compound & symmetry & method & remark & result \\
\hline
BHf$_{5}$Si$_{3}$ & P6$_{3}$/mcm & r2SCAN meta-GGA & - & total spin moment per formula unit 0.00 μB \\
BaPbFeNbO6 & F-43m & BLYP & another spin order may be lower & net moment 5.0 μB/formula unit \\
BaO$_{11}$V$_{6}$ & P6$_{3}$/mmc & AM05 & in its own antiferromagnetic order & net magnetic moment 0.00 μB/formula unit \\
B$_{2}$Pd$_{3}$Pu & P6/mmm & DFT (PBE) & - & total spin moment 5.74 μB per formula unit \\